At the r²SCAN+rVV10 level, monoclinic CsTaCl6 (cesium hexachlorotantalate(V)) (C2/c, no. 15) shows an E_hull of 0.0 meV atom⁻¹, a cohesive energy (E_coh) of 4.05 eV/atom, a theoretical density of 3.88 g/cm³ and a spin-orbit-corrected formation energy per atom of -1.923 eV/atom. As measured, CsTaCl6 (phase not stated) has a formation enthalpy of -1410 kJ/mol (single crystal, 298 K).

At the r²SCAN+rVV10 level, Tl3LaY2Se6 (C2/m) shows an E_hull of 5 meV atom⁻¹, a cohesive energy (E_coh) of 4.63 eV/atom, a theoretical density of 6.56 g/cm³ and a spin-orbit-corrected formation energy per atom of -1.578 eV/atom.